Computed values

Task: estimate the r2SCAN+rVV10 result for NH4Zn(HPO4)(H2PO4) (P2_1/c).
Answer: C44 21.1 GPa, C55 11.5 GPa, C66 22.5 GPa, C15 -0.8 GPa, C25 10.6 GPa and C35 6.5 GPa

Task: estimate the r2SCAN+rVV10 result for Cs2HgI4 (P21/m).
Answer: C44 4.7 GPa, C55 6.0 GPa, C66 1.5 GPa, C15 4.7 GPa, C25 -0.9 GPa and C35 -3.1 GPa

Q: What does r2SCAN give for La2Ga (Pnma)?
A: The C11 is 68.3 GPa, the C12 is 23.9 GPa, the C13 is 25.3 GPa, the C22 is 67.1 GPa, the C23 is 36.1 GPa and the C33 is 68.6 GPa.

Task: estimate the r2SCAN+U result for La4Ti9Si4O30 (C2/m).
Answer: C46 5.6 GPa

Q: What does r2SCAN+rVV10 give for (NH4)4(HTeOF3)(HTeSO5F3)(SO4) (P1)?
A: The C24 is -2.6 GPa, the C25 is -1.6 GPa, the C26 is 1.3 GPa, the C34 is -0.4 GPa, the C35 is -2.4 GPa and the C36 is 0.3 GPa.

Q: What does r2SCAN+rVV10 give for C16H11OCl (P1)?
A: The C11 is 16.1 GPa, the C12 is 7.2 GPa, the C13 is 7.1 GPa, the C22 is 25.1 GPa, the C23 is 10.7 GPa and the C33 is 23.9 GPa.

Task: estimate the r2SCAN result for ordered CoGa0.75Al0.25 (P4/mmm).
Answer: C11 254 GPa, C12 151 GPa, C13 138 GPa, C33 322 GPa, C44 130 GPa and C66 141 GPa

Task: estimate the r2SCAN+U result for cobaltoblödite (Na2Co(SO4)2·4H2O).
Answer: C11 61.7 GPa, C12 27.0 GPa, C13 29.3 GPa, C22 58.3 GPa, C23 20.7 GPa and C33 76.1 GPa

Q: What does r2SCAN give for ScNiPtCu (Pmmm)?
A: The C44 is 100 GPa, the C55 is 63.6 GPa and the C66 is 88.0 GPa.

Task: estimate the r2SCAN result for CaAg2GeS4 (I222).
Answer: C44 9.5 GPa, C55 9.9 GPa and C66 11.8 GPa

Q: What does r2SCAN give for Na3PaF8 (sodium octafluoroprotactinate) (I4/mmm)?
A: The C11 is 101 GPa, the C12 is 22.9 GPa, the C13 is 22.1 GPa, the C33 is 104 GPa, the C44 is 17.7 GPa and the C66 is 17.1 GPa.

Task: estimate the r2SCAN result for Sc3Zr4Ti (Pmm2).
Answer: C44 38.1 GPa, C55 37.4 GPa and C66 42.4 GPa